Calculated properties

crystal, space group, theory, result
chalcopyrite AgGaSe2, I-42d, CHGNet 0.3.0 (machine-learned potential), cell volume V 413.5 Å³; number of atoms in the cell 16
KAlSiO4, I-4, HSE, cell volume V (14 atoms) 217.1 Å³